DFT results

monoclinic MoWSSe3 (Cm) was studied in PBE+D3(BJ), where its volume of the unit cell equals 461.4 Å³ and its number of atoms in the cell equals 24.